Simulation summary

formula & space group & functional & remark & result \\
\hline
HLa$_2$Pt$_2$ & No. 38 & r2SCAN+rVV10 & - & unit cell volume 204.3 Å³; number of atoms in the cell 10 \\
Ba$_3$O$_{15}$Sr$_2$Ti$_5$ & No. 12 & HSE06+D3 & - & unit cell volume 598.0 Å³; number of formula units Z 2 \\
Cd$_2$HgMgS$_2$Te$_2$ & No. 8 & DFT-r2SCAN & - & unit cell volume (48 atoms) 1422 Å³; volume per atom 29.63 Å³ \\
B$_3$Cr & No. 166 & SevenNet-l3i5 (machine-learned potential) & - & unit cell volume (hexagonal axes, 24 atoms) 180.3 Å³ \\
AsCa$_2$ & No. 139 & DFT-PBE & - & unit cell volume 332.5 Å³; number of formula units Z 4; volume per atom 27.71 Å³ \\
H$_2$SeTl$_2$ & No. 12 & r2SCAN+rVV10 & - & unit cell volume (10 atoms) 282.7 Å³; volume per atom 28.27 Å³ \\
ordered InGa0.5Al0.5Se3 & R3, #146 & PET-MAD-S 1.6 (machine-learned potential) & - & unit cell volume (hexagonal axes) 699.6 Å³; number of atoms in the cell 30 \\
GeMnRhRu & No. 216 & PET-OMat-S (machine-learned potential) & - & unit cell volume 220.5 Å³; number of atoms in the cell 16 \\
strontium yttrium oxide & No. 63 & DFT-PBEsol & - & unit cell volume (Z = 4) 408.6 Å³; volume per atom 14.59 Å³ \\
CNTaTi & No. 160 & DFT-PBE & - & unit cell volume (hexagonal axes, 12 atoms) 126.5 Å³; volume per atom 10.54 Å³ \\
O$_6$RuSnSr$_2$ & No. 123 & DFT-PBEsol & doubtful & unit cell volume (10 atoms) 126.4 Å³ \\
CdMg$_3$S$_4$ & No. 187 & SevenNet-l3i5 (machine-learned potential) & - & unit cell volume 178.5 Å³; number of formula units Z 1 \\